r²SCAN gives NbCu [Cmcm] an optical dielectric constant (real part, 633 nm) of -9.4 and an imaginary part of the relative permittivity at 633 nm of 24.
r²SCAN gives CsCmNb2O7 [Pmc2_1] an effective hole mass parallel to b of 3.3 m₀ and a m*h,∥c of 5.9 m₀.